Simulation summary

| Crystal | Symmetry | Method | Conventional cell volume (16 atoms) [Å³] | Volume per atom [Å³] |
|---|---|---|---|---|
| Bi2TlAl | I-42d, tetragonal | r2SCAN+SOC | 588.1 | 36.76 |